Computed values

When PbSc2SeTe3 [Pnma] is calculated with DFT (r2SCAN), the unit cell volume (Z = 4) is 824.3 Å³.
When Rb6O(AsO4)Cl [F-43m] is calculated with r²SCAN+rVV10, the unit-cell volume (Z = 4) is 1356 Å³.
We ran LAK on CdK4P2 [R-3m] and found that its unit cell volume (hexagonal axes) is 759.6 Å³ and its number of formula units Z is 3.
We ran DFT (r2SCAN) on CaNb2O6 [P-31m] and found that its conventional cell volume is 119.3 Å³, its number of formula units Z is 1 and its volume per atom is 13.26 Å³.
We ran DFT (r2SCAN) on BMg [P63/mmc] and found that its unit cell volume (8 atoms) is 101.0 Å³ and its volume per atom is 12.63 Å³.
When Al4Pt2Rh [C2/m] is calculated with HSEsol, the conventional cell volume is 206.6 Å³ and the number of formula units Z is 2.
When ordered Ba0.5Ca1.5SiO4 [P-3] is calculated with DFT (r2SCAN), the unit cell volume is 190.3 Å³ and the number of atoms in the cell is 14.
When Ga2TiV2 [P4/mbm] is calculated with PET-MAD-S 1.6 (machine-learned potential), the unit cell volume is 146.5 Å³ and the number of formula units Z is 2.
When Mg5O12Te3 [P1] is calculated with r²SCAN+rVV10, the unit cell volume (Z = 1) is 258.8 Å³.
When HgBe3O4 [P-62c] is calculated with r²SCAN+rVV10, the conventional cell volume is 156.6 Å³, the number of atoms in the cell is 16 and the volume per atom is 9.790 Å³.
We ran DFT (r2SCAN) on LaYAu2 [P4/mmm] and found that its conventional cell volume is 99.76 Å³ and its number of formula units Z is 1.
When CaTiF6 [C2/m] is calculated with hybrid DFT (HSE06), the unit cell volume (16 atoms) is 281.2 Å³ and the volume per atom is 17.57 Å³.
When Cs2Zr9Ru12Al5As2 [P-4m2] is calculated with DFT (r2SCAN), the unit cell volume (30 atoms) is 576.9 Å³.
We ran EAM (force field) on AgAl2Cu5 [R-3m] and found that its unit cell volume (hexagonal axes) is 332.2 Å³ and its number of atoms in the cell is 24.
When CuO2Tm [R-3m] is calculated with DFT (r2SCAN), the volume of the unit cell (hexagonal axes, 12 atoms) is 174.8 Å³.
When C3MoSiTi [P3m1] is calculated with hybrid DFT (HSE06), the cell volume V is 71.53 Å³ and the number of formula units Z is 1.